Calculated properties

According to MEAM (force field), PtNi5 in P2/m has a volume of the conventional unit cell of 70.41 Å³, a number of atoms in the cell of 6 and a volume per atom of 11.73 Å³. According to PET-OMAD-S (machine-learned potential), Ca2BN2I in R-3m has a volume of the conventional unit cell (hexagonal axes, Z = 3) of 352.0 Å³. According to GFN1-xTB (tight binding), ordered Ge0.25Si0.75 in P2/m has a cell volume (8 atoms) of 180.5 Å³. At the DFT-r2SCAN level, Ni4Al3Si2 in R-3m shows a unit cell volume (hexagonal axes) of 331.3 Å³, a number of atoms in the cell of 27 and a volume per atom of 12.27 Å³. At the DFT-r2SCAN level, LiTi2VS4 in P-3m1 shows a unit-cell volume of 126.4 Å³ and a number of atoms in the cell of 8. At the DFT-r2SCAN level, SiO2 in Pbca shows a cell volume V of 192.8 Å³ and a number of formula units Z of 8. According to DFT-r2SCAN, SrAs2O6 in P-31m has a unit-cell volume of 112.5 Å³, a number of formula units Z of 1 and a volume per atom of 12.50 Å³. At the DFT-PBEsol level, AuAgS4 in P2/c (remark: doubtful: it relaxed to a cell whose proportions differ from the given one's by over 8%) shows a unit cell volume of 236.8 Å³ and a number of formula units Z of 2. According to DFT-r2SCAN, HoOsB2 in Pnma has a volume of the conventional unit cell of 196.5 Å³, a number of atoms in the cell of 16 and a volume per atom of 12.28 Å³. According to DFT-PBE, La2O2Te in I4/mmm has a unit cell volume (10 atoms) of 226.8 Å³ and a volume per atom of 22.68 Å³. According to DFT-r2SCAN, ScLiHfSe4 in Imma has a unit cell volume (Z = 4) of 677.3 Å³. At the r2SCAN+U level, Na5Fe4O9 in Imm2 shows a conventional cell volume of 499.3 Å³ and a number of atoms in the cell of 36. At the DFT-r2SCAN level, BeBP2 in P-4m2 shows a unit cell volume of 52.52 Å³ and a number of formula units Z of 1. At the PET-OMat-S (machine-learned potential) level, Ag2CuAl2 in R3m shows a volume of the conventional unit cell (hexagonal axes) of 239.5 Å³ and a number of formula units Z of 3. At the r2SCAN+rVV10 level, rhombohedral Cr2S3 shows a volume of the unit cell (hexagonal axes, 30 atoms) of 507.9 Å³. At the DFT-PBEsol level, L21 VRu2Ga shows a unit cell volume of 210.7 Å³, a number of formula units Z of 4 and a volume per atom of 13.17 Å³. At the r2SCAN+rVV10 level, BiPdSe in P213 shows a unit cell volume (Z = 4) of 270.7 Å³. According to EAM (force field), NiCu4 in I4/m has a volume of the unit cell (10 atoms) of 117.6 Å³. According to MACE-MPA-0 (machine-learned potential), Pb3GeO in Imma has a volume of the unit cell (20 atoms) of 494.1 Å³. According to DFT (LDA), Li3SrAlTe4 in P-43m has a volume of the unit cell (Z = 1) of 269.6 Å³. At the DFT-PBEsol level, ScAgO2 in P63/mmc shows a cell volume (Z = 2) of 108.6 Å³. At the DFT-PBE level, Ba4Hf3ZrO10S2 in P4mm shows a conventional cell volume (20 atoms) of 332.0 Å³. At the MACE-MPA-0 (machine-learned potential) level, Ti2Co8NiGa in P3m1 shows a unit cell volume of 145.9 Å³ and a number of formula units Z of 1. According to DFT-PBEsol, MoZn3 in P63/mmc has a conventional cell volume of 221.0 Å³ and a number of atoms in the cell of 16.